Simulation summary

Crystal  Symmetry  Functional  Remark  Calculated offset of the absorption onset above the band gap [eV]  E_onset (direct absorption, α = 10/μm) [eV]  Direct-transition absorption coefficient α(589 nm) [per μm]  Limiting efficiency of a 0.5-micrometre-thick solar cell based on the direct absorption spectrum [%]
BaGeRuO6  P312, No. 149  r2SCAN shifted to the HSE06 gap  -  0.01  2.39  4.3  28.0
AuGa5Te8  P-42m  r2SCAN+rVV10 shifted to the HSE06 gap  -  0.19  2.10  10  26.6
CaSnS2  P21/c, No. 14  r2SCAN shifted to the HSE06 gap  -  0.16  1.87  15  27.6
K3YU2Se6  C2/m  r2SCAN+rVV10 shifted to the HSE06 gap  -  0.00  1.45  14  32.6
RuSbO4  I41md  r2SCAN shifted to the HSE06 gap  -  0.56  2.48  6.8  15.7
LiAg2US4  P2/m, No. 10  r2SCAN shifted to the HSE06 gap  -  0.12  2.01  15  27.5
Zr2Pt2InSb  I-42d, No. 122  r2SCAN shifted to the HSE06 gap  -  0.21  2.02  13  26.6
Ca2PbMgTe4  P2/m, No. 10  r2SCAN+rVV10 shifted to the HSE06 gap  -  0.64  3.05  0.00  5.9
AlGeTe  R-3m  r2SCAN+rVV10 shifted to the HSE06 gap  -  0.52  2.80  6.1  20.0
CuScSe2  P21/c, No. 14  r2SCAN shifted to the HSE06 gap  -  0.59  2.28  0.69  16.8
Pr2ZrSe5  Pnma  r2SCAN shifted to the HSE06 gap  4f levels left out  0.53  2.51  2.3  18.4
K2PbPuS4  P2/m, No. 10  r2SCAN+rVV10 shifted to the HSE06 gap  -  0.38  1.84  5.5  21.6